First-principles data

IrCo$_{3}$ (R$\bar{3}$m) / DFT (r2SCAN) (remark: other calculations of this phase find no net moment) / net moment per formula unit 6.41 μB
CaPtAl4Si2 (R-3m) / DFT (r2SCAN) / net moment per formula unit 0.00 μB